When Nb2FeRuSb2 (space group Pm) is calculated with r2SCAN meta-GGA, the bulk modulus is 179 GPa.

We ran r2SCAN meta-GGA on PtIrV6 (space group Pm-3, cubic) and found that its bulk modulus is 246 GPa.

When Ta4C2PS (space group P-6m2, hexagonal) is calculated with SevenNet-l3i5 (machine-learned potential), the bulk modulus is 198 GPa.

When beta-La2WO6 (space group P212121) is calculated with r2SCAN meta-GGA, the bulk modulus is 130 GPa.

We ran r2SCAN meta-GGA on RbY2Ti2TaO10 (space group P21/c) and found that its bulk modulus is 84 GPa.

When ScGeTe (space group P4/nmm, tetragonal) is calculated with r2SCAN meta-GGA, the bulk modulus is 66 GPa.

We ran r2SCAN meta-GGA on Zn3Mg3Ca (space group P63/m, hexagonal) and found that its bulk modulus is 41 GPa.

When Hf4GaGeC2 (space group P-6m2) is calculated with MACE-MPA-0 (machine-learned potential), the bulk modulus is 147 GPa.